DFT (r2SCAN) predicts that the (100) surface of Ti5Si2P2 [Cmce] (ending in P over 2 Ti) has a shift of the outer P atoms toward the vacuum, relative to the slab midplane of 0.01 Å.
PBE0 predicts that aluminum-site zinc complexed with nitrogen-site carbon in wurtzite AlN [P6_3mc, hexagonal] (remark: C_N–Zn_Al(+4) can rearrange into a lower defect; C_N–Zn_Al(+4) may not be converged; C_N(+4) may not be converged) has a pairing energy (positive means attraction) for (C_N-Zn_Al)^{••••} formed from C_N^{••••} + Zn_Al^{×} of 3.70 eV.
hybrid DFT (HSE06) predicts that C12H8F2N2 [P2_1/c, monoclinic] has a calculated electronic band gap of 2.5 eV.
r2SCAN with HSE06 band edges gives oxygen-site fluorine in Ga4SnO7 [Pmn2_1, orthorhombic] (Wyckoff position 4b at (0.14, 0.18, 0.65), most favourable chemical potential limit for the defect) a defect formation enthalpy with the Fermi energy at midgap of 0.16 eV.